{"formula": "FeTaO4", "sg": "F222", "xc": "r2SCAN", "net magnetic moment [μB per formula unit]": 0.00}
{"formula": "Ti2TaMoCo12 intermetallic", "sg": "Fmm2", "xc": "optPBE-vdW", "remark": "another spin order may be lower", "net magnetic moment [μB per formula unit]": 10.15}
{"formula": "nickel selenide (NiSe)", "sg": "P63/mmc", "xc": "r2SCAN", "net magnetic moment [μB per formula unit]": 0.00}
{"formula": "titanium phosphide (TiP)", "sg": "P63/mmc", "xc": "PBEsol", "net magnetic moment [μB per formula unit]": 0.00}
{"formula": "SbAs3O9", "sg": "Cc", "xc": "r2SCAN", "net magnetic moment [μB per formula unit]": 0.00}
{"formula": "zinc vanadium oxide (ZnV2O4)", "sg": "I41/a", "xc": "PBE+U", "remark": "other calculations of this phase find no net moment", "net magnetic moment [μB per formula unit]": 4.00}
{"formula": "MnSbO2Cl", "sg": "P21/c", "xc": "r2SCAN", "net magnetic moment [μB per formula unit]": 0.00}
{"formula": "NaBa3SbO6", "sg": "R-3c", "xc": "r2SCAN", "net magnetic moment [μB per formula unit]": 0.00}
{"formula": "Co3Ni2Ag3 intermetallic", "sg": "Cmmm", "xc": "AM05+SOC", "remark": "another spin order may be lower", "net magnetic moment [μB per formula unit]": 6.17}
{"formula": "C14 ScMn2", "sg": "P63/mmc", "xc": "BEEF-vdW", "net magnetic moment [μB per formula unit]": 0.22}
{"formula": "manganese rhodium boride (Mn2Rh2B)", "sg": "P4/mmm", "xc": "r2SCAN", "net magnetic moment [μB per formula unit]": 0.00}
{"formula": "Sr2BC2N2(CN)", "sg": "Cmc21", "xc": "r2SCAN", "net magnetic moment [μB per formula unit]": 0.00}
{"formula": "YMoO3", "sg": "Pnma", "xc": "r²SCANh", "net magnetic moment [μB per formula unit]": 0.00}
{"formula": "delafossite AgLuO2", "xc": "r2SCAN", "net magnetic moment [μB per formula unit]": 0.00}
{"formula": "MgRhB", "sg": "Pnma", "xc": "r2SCAN", "net magnetic moment [μB per formula unit]": 0.00}
{"formula": "Fe4OF7", "sg": "Pc", "xc": "PBE+U", "net magnetic moment [μB per formula unit]": 0.00}
{"formula": "YFeC2", "sg": "Amm2", "xc": "PBEsol+SOC", "remark": "other calculations of this phase find no net moment", "net magnetic moment [μB per formula unit]": 0.78}
{"formula": "MgIrB", "sg": "P6222", "xc": "r2SCAN", "net magnetic moment [μB per formula unit]": 0.00}
{"formula": "LaTiIr intermetallic", "sg": "P4/nmm", "xc": "r2SCAN", "net magnetic moment [μB per formula unit]": 0.00}
{"formula": "Heusler ErAg2In", "xc": "PBEsol", "remark": "other calculations of this phase find no net moment", "net magnetic moment [μB per formula unit]": 2.60}
{"formula": "Y2MnGa3 intermetallic", "sg": "P63/mmc", "xc": "optB88-vdW", "net magnetic moment [μB per formula unit]": 2.73}
{"formula": "GaSiPSe", "sg": "R3m", "xc": "r²SCAN+rVV10", "net magnetic moment [μB per formula unit]": 0.00}
{"formula": "L21 Ni2NbAl", "xc": "B3LYP", "net magnetic moment [μB per formula unit]": 0.00}
{"formula": "scandium manganese silicide (ScMnSi)", "sg": "Pnma", "xc": "HSE06", "net magnetic moment [μB per formula unit]": 0.00}
{"formula": "magnesium iron oxide (MgFeO2)", "sg": "I41/amd", "xc": "PBE+U", "net magnetic moment [μB per formula unit]": 0.00}
{"formula": "hafnium zirconium arsenide (HfZr2As3)", "sg": "I4/mmm", "xc": "r2SCAN", "net magnetic moment [μB per formula unit]": 0.00}
{"formula": "NaGaTe2", "sg": "I-42d", "xc": "r²SCAN+rVV10", "net magnetic moment [μB per formula unit]": 0.00}
{"formula": "Co2Ge3O8", "sg": "C2/m", "xc": "LDA", "remark": "other calculations of this phase find no net moment", "net magnetic moment [μB per formula unit]": 6.00}
{"formula": "CdZnGe2As4", "sg": "I-42m", "xc": "r²SCAN+rVV10", "net magnetic moment [μB per formula unit]": 0.00}
{"formula": "titanium tungsten oxide (TiW2O8)", "sg": "C2/m", "xc": "r²SCAN+rVV10", "net magnetic moment [μB per formula unit]": 0.00}
{"formula": "cobalt iron silicide (Co2FeSi)", "sg": "Pm-3m", "xc": "MS2", "remark": "another spin order may be lower", "net magnetic moment [μB per formula unit]": 5.65}
{"formula": "CeZn2GaAl intermetallic", "sg": "Imm2", "xc": "AM05", "remark": "another spin order may be lower", "net magnetic moment [μB per formula unit]": 0.65}